{"formula": "Sr2IrO3", "sg": "Immm", "xc": "SevenNet-0 (machine-learned potential)", "unit cell volume [Å³]": 186.8, "number of formula units Z": 2}
{"formula": "CuAu-type CuGaSe2", "xc": "r²SCAN", "cell volume (Z = 1) [Å³]": 87.16}
{"formula": "Hf2Zr3Cu3", "sg": "Immm, #71", "xc": "r²SCAN", "volume of the conventional unit cell [Å³]": 297.9, "number of formula units Z": 2}
{"formula": "Sr2TaNbO6", "sg": "Fm-3m, #225", "xc": "LDA", "cell volume V [Å³]": 515.3, "number of formula units Z": 4}
{"formula": "Sb2STe2", "sg": "R3m", "xc": "PBE+D3(BJ)", "volume of the unit cell (hexagonal axes) [Å³]": 426.6, "number of atoms in the cell": 15}
{"formula": "YBa2Ag3O6", "sg": "P4/mmm", "xc": "PBEsol", "cell volume (Z = 1) [Å³]": 199.3}
{"formula": "BaGaSi", "sg": "P-6m2, #187", "xc": "r²SCAN", "volume of the conventional unit cell [Å³]": 80.19, "number of formula units Z": 1}
{"formula": "Cd4MgS3Te2", "sg": "I4mm", "xc": "MACE-MPA-0 (machine-learned potential)", "cell volume V [Å³]": 490.3, "number of atoms in the cell": 20}
{"formula": "Mg2PdGa3", "sg": "Pmm2", "xc": "r²SCAN", "unit-cell volume [Å³]": 104.1, "number of atoms in the cell": 6, "volume per atom [Å³]": 17.35}
{"formula": "NaLi3(BF4)4", "sg": "P2/m, #10", "xc": "PBEsol", "unit cell volume [Å³]": 267.8, "number of formula units Z": 1}
{"formula": "Fe8PtNi3", "sg": "P-3m1, #164", "xc": "PBEsol", "unit cell volume [Å³]": 139.1, "number of formula units Z": 1}
{"formula": "stibnite-type Bi2S3", "xc": "r2SCAN+D3(BJ)", "volume of the unit cell [Å³]": 500.7, "number of formula units Z": 4, "volume per atom [Å³]": 25.04}
{"formula": "BiAlO2S", "sg": "P4mm", "xc": "r²SCAN", "unit cell volume [Å³]": 76.64, "number of formula units Z": 1}
{"formula": "CaTiF6", "sg": "R-3m, #166", "xc": "PBEsol", "volume of the conventional unit cell (hexagonal axes, 24 atoms) [Å³]": 288.1}
{"formula": "MoH2S2", "sg": "P-6m2, #187", "xc": "r2SCAN+rVV10", "unit-cell volume (5 atoms) [Å³]": 77.40}
{"formula": "YPtIn2", "sg": "Cmcm, #63", "xc": "r²SCAN", "unit cell volume [Å³]": 351.8, "number of formula units Z": 4}
{"formula": "Sr2Hf2SiCl5", "sg": "Immm, #71", "xc": "vdW-DF2", "conventional cell volume (Z = 2) [Å³]": 542.5, "volume per atom [Å³]": 27.13}
{"formula": "WC-type MoN", "sg": "P-6m2", "xc": "r²SCAN", "cell volume V (Z = 1) [Å³]": 20.20}
{"formula": "Ti3ZrSi8", "sg": "Cm, #8", "xc": "PBE", "unit cell volume [Å³]": 360.7, "number of formula units Z": 2, "volume per atom [Å³]": 15.03}
{"formula": "BaBe2N2", "sg": "I4/mcm", "xc": "LAK", "volume of the unit cell [Å³]": 274.3, "number of atoms in the cell": 20}
{"formula": "Ti2V2Si3Ni", "sg": "Pm", "xc": "PBE", "unit cell volume (Z = 1) [Å³]": 111.8}
{"formula": "Ru2MoCN2", "sg": "P3m1, #156", "xc": "PET-MAD-S 1.6 (machine-learned potential)", "unit cell volume (6 atoms) [Å³]": 62.22}
{"formula": "Sc4CSeS2", "sg": "Cccm", "xc": "r²SCAN", "cell volume V (Z = 4) [Å³]": 555.1}
{"formula": "SbTe5", "sg": "P2/m, #10", "xc": "r2SCAN+rVV10", "volume of the unit cell [Å³]": 190.1, "number of formula units Z": 1, "volume per atom [Å³]": 31.68}
{"formula": "Hf2TiN2", "sg": "C2/m, #12", "xc": "HSE06", "cell volume V (20 atoms) [Å³]": 259.4}
{"formula": "ZrTi2Si2", "sg": "P4/mbm, #127", "xc": "r²SCAN", "cell volume V (10 atoms) [Å³]": 162.9}
{"formula": "HgPb26", "sg": "Fm-3m, #225", "xc": "r²SCAN", "unit cell volume [Å³]": 3340, "number of atoms in the cell": 108}
{"formula": "C6H10Cl6N4Sn", "sg": "P2_1/c, #14", "xc": "r2SCAN+rVV10", "unit-cell volume [Å³]": 717.7, "number of formula units Z": 2}
{"formula": "CuBiCl4", "sg": "C2/m, #12", "xc": "LDA", "cell volume [Å³]": 280.5, "number of formula units Z": 2, "volume per atom [Å³]": 23.37}
{"formula": "Sc3Sb2Te", "sg": "P-3m1", "xc": "SG4", "cell volume V [Å³]": 146.6, "number of formula units Z": 1}
{"formula": "CeNiAsN", "sg": "P4/nmm, #129", "xc": "r²SCAN", "cell volume (Z = 2) [Å³]": 130.4}
{"formula": "K3AgO2", "sg": "R-3c, #167", "xc": "r2SCAN+rVV10", "cell volume V (hexagonal axes, 36 atoms) [Å³]": 761.8}